crystal & space group & system & measured & method & remark & result \\
\hline
bismuth tantalum sulfide Bi₂Ta₃S₆ & P6₃/mcm & - & - & optB86b-vdW & - & formation energy -1.0 eV atom⁻¹ \\
calcium palladium hydride Ca₂PdH₄ & I4/mmm & - & - & r2SCAN+rVV10 & - & magnetic moment 0.0 μB per atom \\
LiMg₇ intermetallic & P6̄m2 & - & - & DFT (PBE) & - & density of states within about 0.4 eV of the Fermi energy 0.373 states/eV per atom \\
SrSiHF7 & P1 & - & - & r2SCAN meta-GGA & - & formation energy -3.3 eV atom⁻¹ \\
platinum (Pt) & - & +3% biaxial (001) strain at constant perpendicular cell length & unstrained Pt (Fm-3m): plasma energy 5.1 eV, plasma energy 6.6 eV (300 K, infrared Drude fit) & r2SCAN meta-GGA & - & density of states within about 0.2 eV of the Fermi energy 1.876 states/eV per atom; mean magnitude of the group velocity on the Fermi surface 3.963 10⁵ m/s; polarization-averaged intraband plasma energy 8.343 eV; ab-plane unscreened plasma frequency 8.333 eV; c-axis Drude plasma frequency 8.364 eV; directionally averaged resistivity–mean free path product 3.820 10⁻¹⁶ Ω m² \\
silver tungsten sulfide (Ag₂WS₄) & I4̄2m & - & - & r2SCAN+rVV10 & - & density ρ 5.23 g/cm3; decomposition energy ΔEd (compound minus competing phases) 106 meV atom⁻¹; atomisation energy per atom 4.19 eV atom⁻¹ \\
cubic Laves phase LuAl2 & Fd-3m & - & - & DFT (PBEsol) & without LO-TO splitting & highest optical phonon frequency at Γ 431 1/cm \\
lutetium silver selenide LuAgSe₂ & P3̄m1 & - & LuAgSe2 (orthorhombic, AgErSe2 type, P212121): density 7.64 g/cm³ (X-ray density) & r2SCAN meta-GGA & - & density ρ 7.84 g/cm3; decomposition energy ΔEd (compound minus competing phases) 10 meV atom⁻¹; atomisation energy per atom 4.41 eV atom⁻¹ \\
HfZrV2N4 & Cmmm & - & - & DFT (PBEsol) & not the ground state & density ρ 8.633 g/cm3; average nearest-neighbor distance 2.167 angstrom; lattice parameter along the a axis 6.156 angstrom; unit cell dimension b 8.701 angstrom; c 3.071 angstrom; avg. NN distance at the V site (6 neighbors) 2.175 angstrom \\
lithium protactinium silver silicide Li₄PaAgSi₃ & Pmm2 & - & - & r2SCAN meta-GGA & - & maximum atomic magnetic moment μ_max 0.71 μB; magnetization 0.00 T; spin polarization ratio at the Fermi energy (absolute value) 0.0 %; energy by which FM order is favored over the best competing order -29 meV per magnetic atom \\
TiSiC₂ & P4̄m2 & - & - & B3LYP & - & calculated E_gap 2.0 eV \\
δ-gallium selenide & P6₃mc & two-dimensional crystal, 2-layer slab & - & MACE-MPA-0+D3(BJ) (machine-learned potential) & - & cleavage energy 0.3 J/m2 \\
lithium fluoride (LiF) & - & [001] axis strained by +1.5%, remaining dimensions unchanged & - & r2SCAN meta-GGA & - & E(ε) − E(0) 0.461 meV atom⁻¹; uniaxial stress σ (positive in tension) 2.013 GPa \\
CuLa₂RbTeSe₃ & Cmcm & - & - & HSE06 hybrid DFT & - & calculated E_gap 2.0 eV \\
Sc2ZrIn & P4/mmm & compare: mixture & - & PBEsol against the same mixture & - & E(compound) − E(competing-phase mixture) in PBEsol 32 meV atom⁻¹ \\
LaSBr & P4/nmm & - & LaSBr (CeSI type, orthorhombic, Pbca): density 4.72 g/cm³ (X-ray density) & DFT (PBEsol) & - & density ρ 5.566 g/cm3; average nearest-neighbor distance 2.890 angstrom; lattice parameter along the a axis 4.403 angstrom; c 7.723 angstrom; avg. NN distance at the Br site (12 neighbors) 3.245 angstrom \\
rhombohedral Al4C3 & R-3m & -1% biaxial strain in the (0001) plane & - & DFT (PBEsol) & - & speed of sound (shear waves, polycrystal) 6.214 km s⁻¹; Debye temperature from elastic constants 913.6 K \\
10H-PbI2 & P3m1 & sheet, 2 layers & - & PET-OMat-S+D3(BJ) (machine-learned potential) & - & cleavage energy 0.2 J/m2 \\
TiVIn₂ intermetallic & P4/mmm & spin polarization neglected & - & r2SCAN meta-GGA & - & formation energy -0.1 eV atom⁻¹ \\
SnPbSr₃Ba₃O₂ & P4̄m2 & - & - & DFT-LDA & - & density ρ 6.047 g/cm3; average nearest-neighbor distance 2.790 angstrom; lattice parameter along the a axis 5.225 angstrom; c 10.39 angstrom; average distance from Sr to its 2 nearest neighbors 2.566 angstrom; average distance from Ba to its 2 nearest neighbors 2.651 angstrom \\
Rb2I6BrCl & P1 & - & - & r2SCAN+rVV10 & - & formation energy -0.8 eV atom⁻¹ \\
calcium iridium zinc hydride CaIrZnH₆ & F4̄3m & - & - & r2SCAN meta-GGA & - & mean atomic volume 10 Å³ per atom \\
1T-vanadium diiodide & - & - & - & r2SCAN meta-GGA & - & calculated E_gap 2.2 eV \\
Sb₂Se₂Te & R3̄m & two-dimensional crystal, 1 ML & - & revPBE+D3(BJ) & - & cleavage energy 0.6 J/m2 \\